| Formula | Space group | Theory | Reflectance (λ = 450 nm) [%] | Reflectance (λ = 550 nm) [%] | Reflectance (λ = 633 nm) [%] | Reflectance (λ = 650 nm) [%] |
|---|---|---|---|---|---|---|
| Pd8Cu2Ga | C2/m | r²SCAN | 58 | 63 | 66 | 66 |
| lanthanum silver tin germanide La3Ag4Sn2Ge2 | Immm, no. 71 | r²SCAN | 50 | 49 | 49 | 50 |
| Pt-Cu-Au compound PtCuAu | I4mm, no. 107 | r²SCAN | 54 | 64 | 66 | 66 |
| Pt-Zn-In compound Pt2ZnIn | P4/mmm, no. 123 | r²SCAN | 47 | 42 | 50 | 53 |
| Y-Mg-Pd compound YMg9Pd2 | I41/amd, no. 141 | r²SCAN | 60 | 67 | 73 | 74 |
| Zr-Cu-Zn compound Zr2Cu3Zn | P63/mmc, no. 194 | r²SCAN | 55 | 59 | 62 | 62 |
| Ti-Ni-Al compound TiNi6Al5 | Immm, no. 71 | r²SCAN | 46 | 48 | 49 | 50 |
| C5 F1 Ti6 | C2/m, no. 12 | r²SCAN | 42 | 37 | 38 | 38 |
| V-Rh-Pt compound VRh2Pt | Ama2, no. 40 | r²SCAN | 72 | 73 | 71 | 69 |
| Ca4LaAg5 | P4/mmm | r²SCAN | 48 | 64 | 59 | 61 |
| Ca-Ag-Al compound Ca3Ag9Al2 | Immm, no. 71 | r²SCAN | 74 | 78 | 78 | 78 |
| Ca-In-Al compound Ca3In4Al2 | C2/m, no. 12 | r²SCAN | 57 | 61 | 61 | 61 |
| strontium iridium tin arsenide Sr2Ir4SnAs3 | P-4m2, no. 115 | r²SCAN | 42 | 45 | 53 | 55 |
| Os-Sn compound Os3Sn7 | Im-3m, no. 229 | r²SCAN | 48 | 37 | 34 | 35 |
| Mg2InAl | I4/mmm | r²SCAN | 87 | 83 | 82 | 81 |
| NbGe | P212121 | r²SCAN | 48 | 49 | 54 | 54 |